First-principles data

formula, symmetry, theory, result
Bi₂In₄S₉, P2₁/m, HSE06+D3, unit-cell volume (30 atoms) 672.0 Å³
Sc5Ga3, P63/mcm, r²SCAN, conventional cell volume (16 atoms) 336.9 Å³
V₃O₅, Cmc2₁, r2SCAN+U, unit-cell volume (Z = 4) 357.1 Å³
TaSbO₃, C2/m, r2SCAN+D4, unit cell volume 704.4 Å³; number of formula units Z 8